Calculated properties

formula, symmetry, functional, result
ZrTiHfS3Se3, R3, PET-OMat-S+D3(BJ) (machine-learned potential), volume of the unit cell (hexagonal axes) 591.3 Å³; number of atoms in the cell 27; volume per atom 21.90 Å³
GeSbTe3, R3m, vdW-DF-cx, "volume of the unit cell (hexagonal axes, 15 atoms) 436.6 Å³"
AsTe2, C2/m, HSE, volume of the unit cell (12 atoms) 352.2 Å³
Cs3SiB11H2, C2/m, r2SCAN+rVV10, volume of the unit cell (68 atoms) 969.0 Å³